DFT results

formula & symmetry & system & method & Seebeck coefficient at 600 K (doping 1e+18 per cm³) [μV/K] & Seebeck coefficient at 600 K (doping 1e+19 per cm³) [μV/K] & Seebeck coefficient at 600 K (doping 1e+20 per cm³) [μV/K] & Seebeck coefficient at 600 K (doping 1e+21 per cm³) [μV/K] \\
\hline
Bi$_{2}$Se$_{2}$S & R$\bar{3}$m & holes & HSE06 with spin–orbit coupling & 27 & 242 & 175 & 83 \\